DFT results

| Crystal | Symmetry | Functional | Result |
|---|---|---|---|
| LaGe | Cmcm, #63 | DFT (r2SCAN) | compliances at 0 K (S11) 14.0 1/TPa; compliances at 0 K (S22) 21.3 1/TPa; compliances at 0 K (S33) 10.9 1/TPa; compliances at 0 K (S12) -8.19 1/TPa; compliances at 0 K (S13) -2.54 1/TPa; compliances at 0 K (S23) -4.41 1/TPa |
| GeTe2 | I-42d, #122 | r2SCAN+rVV10 | compliances at 0 K (S11 + S12) 197.4 1/TPa; compliances at 0 K (S13) -126.2 1/TPa; compliances at 0 K (S33) 191.1 1/TPa |